Computed values

Q: What does r2SCAN meta-GGA give for SbSeI (Pnma)?
A: The cohesive energy is 2.47 eV per atom.

Task: estimate the RPA result for SrO2 (I4/mmm) (on the r2SCAN structure).
Answer: cohesive energy 4.31 eV per atom